Ta2NbN3 (space group P-62m), (10-11) surface, sites: 2
functional: RPA, on RPBE's structures
adsorption energy of CO in the RPA: -1.27 eV